Compound & Symmetry & Method & Remark & Result \\
\hline
Li1 Pt1 Sn1 & F-43m, no. 216 & HSE06 & - & cell volume V (12 atoms) 233.3 Å³; volume per atom 19.44 Å³ \\
Co1 Fe4 & I4/mmm, no. 139 & MEAM (force field) & - & unit cell volume 116.8 Å³; number of formula units Z 2; volume per atom 11.68 Å³ \\
AuHg2GaS4 & I-42m & LDA & - & volume of the unit cell 360.8 Å³; number of formula units Z 2; volume per atom 22.55 Å³ \\
LiC2HO2 & P-1 & vdW-DF-C09 & - & cell volume V 113.2 Å³; number of formula units Z 2 \\
Bi1 Ca1 Fe1 Hf1 O6 & R3, no. 146 & MACE-MPA-0 (machine-learned potential) & not the ground state & cell volume (hexagonal axes) 413.1 Å³; number of atoms in the cell 30 \\
Ca2 Mo1 O6 Zn1 & P21/c, no. 14 & r2SCAN & - & volume of the conventional unit cell (Z = 2) 231.4 Å³ \\
Ag1 Cs2 S4 V1 & Fddd, no. 70 & r2SCAN & - & cell volume 1996 Å³; number of formula units Z 8 \\
Ga1 In4 Sc6 Sn1 & I4/mmm, no. 139 & HSE06 & - & conventional cell volume 523.4 Å³; number of atoms in the cell 24; volume per atom 21.81 Å³ \\
K2 Nb1 O6 Ta1 & Imm2, no. 44 & r2SCAN & - & conventional cell volume 256.9 Å³; number of formula units Z 2 \\
Co5 Mn1 Sb1 & P4/mmm, no. 123 & MACE-MPA-0 (machine-learned potential) & - & cell volume V (Z = 1) 91.07 Å³; volume per atom 13.01 Å³ \\
C1 In2 Zr1 & P63/mmc, no. 194 & r2SCAN & - & unit cell volume (8 atoms) 150.5 Å³; volume per atom 18.81 Å³ \\
As4 Nb2 Sr3 & Pmc21, no. 26 & r2SCAN & - & conventional cell volume (18 atoms) 481.1 Å³ \\
UAuSn & P63/mmc & PBEsol & - & volume of the unit cell (6 atoms) 125.9 Å³ \\
O3 Pb1 Si1 & Pm-3m, no. 221 & PBEsol & - & conventional cell volume 51.16 Å³; number of formula units Z 1 \\
As6 Ca3 Hf1 Th2 & C2/m, no. 12 & r2SCAN+rVV10 & - & volume of the unit cell (24 atoms) 616.6 Å³ \\
As3 Ga1 In4 Sb2 & Cm, no. 8 & rev-vdW-DF2 & - & conventional cell volume (20 atoms) 620.3 Å³ \\
Ca1 Pt1 Sr1 Zn1 & F-43m, no. 216 & PBEsol & - & unit-cell volume (16 atoms) 373.5 Å³; volume per atom 23.35 Å³ \\
O2 Si1 & P1, no. 1 & vdW-DF-cx & - & cell volume 201.9 Å³; number of atoms in the cell 12; volume per atom 16.82 Å³ \\
Cu5 Pd1 & C2/m, no. 12 & PET-OMAD-S (machine-learned potential) & - & cell volume 143.6 Å³; number of formula units Z 2 \\
Mg1 Na2 Se4 Si1 & Fmm2, no. 42 & r2SCAN & - & unit-cell volume (32 atoms) 873.1 Å³ \\
F3 K1 Mn1 & Imma, no. 74 & PBE+U & - & unit cell volume 307.0 Å³; number of formula units Z 4; volume per atom 15.35 Å³ \\
BaCdS2 & Pnma & PBE & - & conventional cell volume (Z = 4) 444.2 Å³ \\
Ga1 N5 Sc4 & C2/m, no. 12 & PBEsol & - & unit-cell volume (20 atoms) 216.7 Å³; volume per atom 10.83 Å³ \\
Ti5Ga3 & P63/mcm & r2SCAN & - & unit cell volume (Z = 2) 263.2 Å³ \\
Sn8GeSi & I-4 & HSE06 & - & cell volume V 641.6 Å³; number of formula units Z 2 \\
Cu1 Ni1 & P4/mmm, no. 123 & PBEsol & - & cell volume V (6 atoms) 64.83 Å³; volume per atom 10.80 Å³ \\
C1 Ge3 Hf1 Si3 & Pmm2, no. 25 & mBEEF & - & cell volume V 154.1 Å³; number of atoms in the cell 8 \\
KZrO3 & C2/m & r2SCAN & - & unit cell volume 289.7 Å³; number of formula units Z 4 \\
rock salt NbC & Fm-3m, no. 225 & r2SCAN+rVV10 & - & unit-cell volume (8 atoms) 89.61 Å³ \\
Ba1 Ca1 N2 Zn1 & I4mm, no. 107 & PBEsol & - & conventional cell volume (Z = 2) 192.3 Å³; volume per atom 19.23 Å³ \\
Hg3 Mg1 S4 & C2/m, no. 12 & HSE06 & - & cell volume V 348.2 Å³; number of atoms in the cell 16 \\
Th1 Zn4 & I4/mmm, no. 139 & r2SCAN+rVV10 & - & volume of the unit cell (10 atoms) 182.4 Å³ \\